Computed values

Q: What does r2SCAN+rVV10 give for AlHg2CuTe4 (I-42m) (temperature: 300, grain: 50)?
A: The LTC in the direction of easiest heat flow at 300 K from the phonon Boltzmann equation at the r2SCAN level is 1.67 W/m·K, the isotropic average of the lattice thermal conductivity tensor at 300 K without isotopic disorder (phonon Boltzmann equation, r2SCAN meta-GGA) is 1.43 W/m·K, the Γ_4ph/Γ_total of heat-carrying phonons at 300 K (r2SCAN, BTE) is 28.8 %, the r2SCAN BTE mean free path Λ_50 at 50% thermal conductivity accumulation at 300 K is 15.1 nm, the r2SCAN-BTE κ_l ∥ a at 300 K is 1.67 W/m·K and the BTE-calculated b-direction phonon thermal conductivity κ_ph at 300 K in r2SCAN is 1.67 W/m·K.

Task: estimate the r2SCAN result for G-lanthanum disilicate (temperature: 300).
Answer: LTC in the direction of easiest heat flow at 300 K from the phonon Boltzmann equation at the r2SCAN level 1.62 W/m·K, isotropic average of the lattice thermal conductivity tensor at 300 K without isotopic disorder (phonon Boltzmann equation, r2SCAN meta-GGA) 1.47 W/m·K, Γ_4ph/Γ_total of heat-carrying phonons at 300 K (r2SCAN, BTE) 9.4 %, r2SCAN BTE mean free path Λ_50 at 50% thermal conductivity accumulation at 300 K 10.5 nm, r2SCAN-BTE κ_l ∥ a at 300 K 1.31 W/m·K and BTE-calculated b-direction phonon thermal conductivity κ_ph at 300 K in r2SCAN 1.47 W/m·K

Task: estimate the r2SCAN result for Hg2SrF8 (I-4) (temperature: 300) (remark: without scattering by spins).
Answer: LTC in the direction of easiest heat flow at 300 K from the phonon Boltzmann equation at the r2SCAN level 0.62 W/m·K, isotropic average of the lattice thermal conductivity tensor at 300 K without isotopic disorder (phonon Boltzmann equation, r2SCAN meta-GGA) 0.58 W/m·K, r2SCAN-BTE κ_l ∥ a at 300 K 0.62 W/m·K, BTE-calculated b-direction phonon thermal conductivity κ_ph at 300 K in r2SCAN 0.62 W/m·K and κ_L,c(300 K) from DFT (r2SCAN) + phonon BTE 0.49 W/m·K

Task: estimate the r2SCAN result for Zn3WN4 (Pmn21).
Answer: LTC in the direction of easiest heat flow at 300 K from the phonon Boltzmann equation at the r2SCAN level 41.08 W/m·K

Task: estimate the r2SCAN result for CaFe2O4-type calcium gallate.
Answer: LTC in the direction of easiest heat flow at 300 K from the phonon Boltzmann equation at the r2SCAN level 10.65 W/m·K and r2SCAN isotope effect P = (κ_pure − κ_nat)/κ_nat on the lattice thermal conductivity at 300 K 0.88 %

Task: estimate the r2SCAN result for h-MgO (P63/mmc) (temperature: 300).
Answer: LTC in the direction of easiest heat flow at 300 K from the phonon Boltzmann equation at the r2SCAN level 128.02 W/m·K, isotropic average of the lattice thermal conductivity tensor at 300 K without isotopic disorder (phonon Boltzmann equation, r2SCAN meta-GGA) 88.31 W/m·K, Γ_4ph/Γ_total of heat-carrying phonons at 300 K (r2SCAN, BTE) 5.0 %, r2SCAN BTE mean free path Λ_50 at 50% thermal conductivity accumulation at 300 K 84.3 nm, r2SCAN-BTE κ_l ∥ a at 300 K 58.48 W/m·K and BTE-calculated b-direction phonon thermal conductivity κ_ph at 300 K in r2SCAN 58.48 W/m·K
Experiment gives MgO (Fm-3m) a thermal conductivity of 37.7 W/(m K) (298 K).

Q: What does r2SCAN+rVV10 give for SnBa2 (Fm-3m) (temperature: 300)?
A: The LTC in the direction of easiest heat flow at 300 K from the phonon Boltzmann equation at the r2SCAN level is 2.60 W/m·K, the isotropic average of the lattice thermal conductivity tensor at 300 K without isotopic disorder (phonon Boltzmann equation, r2SCAN meta-GGA) is 2.63 W/m·K, the Γ_4ph/Γ_total of heat-carrying phonons at 300 K (r2SCAN, BTE) is 10.2 %, the r2SCAN BTE mean free path Λ_50 at 50% thermal conductivity accumulation at 300 K is 26.1 nm, the r2SCAN-BTE κ_l ∥ a at 300 K is 2.60 W/m·K and the BTE-calculated b-direction phonon thermal conductivity κ_ph at 300 K in r2SCAN is 2.60 W/m·K.

Q: What does r2SCAN+rVV10 give for Be2MgTe3 (Cmc21) (temperature: 300)?
A: The LTC in the direction of easiest heat flow at 300 K from the phonon Boltzmann equation at the r2SCAN level is 18.48 W/m·K, the isotropic average of the lattice thermal conductivity tensor at 300 K without isotopic disorder (phonon Boltzmann equation, r2SCAN meta-GGA) is 20.13 W/m·K, the Γ_4ph/Γ_total of heat-carrying phonons at 300 K (r2SCAN, BTE) is 11.6 %, the r2SCAN BTE mean free path Λ_50 at 50% thermal conductivity accumulation at 300 K is 121.4 nm, the r2SCAN-BTE κ_l ∥ a at 300 K is 15.38 W/m·K and the BTE-calculated b-direction phonon thermal conductivity κ_ph at 300 K in r2SCAN is 17.10 W/m·K.

Task: estimate the r2SCAN result for CuSi2P3 (Cc).
Answer: LTC in the direction of easiest heat flow at 300 K from the phonon Boltzmann equation at the r2SCAN level 26.41 W/m·K

Q: What does r2SCAN+rVV10 give for Ga2SiTe (I-42d) (temperature: 300)?
A: The LTC in the direction of easiest heat flow at 300 K from the phonon Boltzmann equation at the r2SCAN level is 12.76 W/m·K, the isotropic average of the lattice thermal conductivity tensor at 300 K without isotopic disorder (phonon Boltzmann equation, r2SCAN meta-GGA) is 12.65 W/m·K, the Γ_4ph/Γ_total of heat-carrying phonons at 300 K (r2SCAN, BTE) is 9.4 %, the r2SCAN BTE mean free path Λ_50 at 50% thermal conductivity accumulation at 300 K is 160.6 nm, the r2SCAN-BTE κ_l ∥ a at 300 K is 12.76 W/m·K and the BTE-calculated b-direction phonon thermal conductivity κ_ph at 300 K in r2SCAN is 12.76 W/m·K.

Task: estimate the r2SCAN+rVV10 result for Cs5InPb8 (R-3m) (temperature: 300).
Answer: LTC in the direction of easiest heat flow at 300 K from the phonon Boltzmann equation at the r2SCAN level 0.23 W/m·K, isotropic average of the lattice thermal conductivity tensor at 300 K without isotopic disorder (phonon Boltzmann equation, r2SCAN meta-GGA) 0.21 W/m·K, Γ_4ph/Γ_total of heat-carrying phonons at 300 K (r2SCAN, BTE) 16.6 %, r2SCAN BTE mean free path Λ_50 at 50% thermal conductivity accumulation at 300 K 12.0 nm, r2SCAN-BTE κ_l ∥ a at 300 K 0.23 W/m·K and BTE-calculated b-direction phonon thermal conductivity κ_ph at 300 K in r2SCAN 0.23 W/m·K

Task: estimate the r2SCAN result for SmScO3 (Pnma).
Answer: LTC in the direction of easiest heat flow at 300 K from the phonon Boltzmann equation at the r2SCAN level 5.00 W/m·K and ratio of lattice thermal conductivity to coefficient of linear thermal expansion at 300 K (r2SCAN) 0.60 MW/m

Task: estimate the r2SCAN+rVV10 result for PrCa2As2Br (P-3m1) (temperature: 300).
Answer: LTC in the direction of easiest heat flow at 300 K from the phonon Boltzmann equation at the r2SCAN level 2.75 W/m·K, isotropic average of the lattice thermal conductivity tensor at 300 K without isotopic disorder (phonon Boltzmann equation, r2SCAN meta-GGA) 2.26 W/m·K, Γ_4ph/Γ_total of heat-carrying phonons at 300 K (r2SCAN, BTE) 16.9 %, r2SCAN BTE mean free path Λ_50 at 50% thermal conductivity accumulation at 300 K 13.9 nm, r2SCAN-BTE κ_l ∥ a at 300 K 2.75 W/m·K and BTE-calculated b-direction phonon thermal conductivity κ_ph at 300 K in r2SCAN 2.75 W/m·K

Task: estimate the r2SCAN result for AlCrB2O6 (R-3) (temperature: 300, grain: 20) (remark: without scattering by spins).
Answer: LTC in the direction of easiest heat flow at 300 K from the phonon Boltzmann equation at the r2SCAN level 42.71 W/m·K, isotropic average of the lattice thermal conductivity tensor at 300 K without isotopic disorder (phonon Boltzmann equation, r2SCAN meta-GGA) 41.44 W/m·K, r2SCAN-BTE κ_l ∥ a at 300 K 42.71 W/m·K, BTE-calculated b-direction phonon thermal conductivity κ_ph at 300 K in r2SCAN 42.71 W/m·K and κ_L,c(300 K) from DFT (r2SCAN) + phonon BTE 36.72 W/m·K

Task: estimate the r2SCAN result for rubidium germanide (RbGe) (I41/acd).
Answer: LTC in the direction of easiest heat flow at 300 K from the phonon Boltzmann equation at the r2SCAN level 0.40 W/m·K

Task: estimate the r2SCAN result for LiBO2 (Pca21).
Answer: LTC in the direction of easiest heat flow at 300 K from the phonon Boltzmann equation at the r2SCAN level 27.63 W/m·K